First-principles data

At the r2SCAN+rVV10 level, monoclinic C15H22O (P21, #4) shows a minimum C–H interatomic distance of 1.08 Å, a minimum C–O interatomic distance of 1.23 Å and a shortest C–C distance of 1.33 Å.
At the r²SCAN level, monoclinic Ba3In2Ga2 (C2/m, #12) shows a shortest Ga–Ga distance of 2.57 Å, a minimum In–Ga interatomic distance of 2.84 Å and a minimum Ba–Ga interatomic distance of 3.48 Å.